Simulation summary

CsSnVBr₆ (P312) by r²SCAN+U+rVV10 => n(Cs 5p) per atom summed over filled states 6.0, Cs 5p-band center vs. VBM (occupied states) -8.02 eV, n(Sn 5s) per atom summed over filled states 1.7, Sn 5s-band center vs. VBM (occupied states) -5.71 eV, n(Sn 5p) per atom summed over filled states 1.6, n(V 3d) per atom summed over filled states 3.6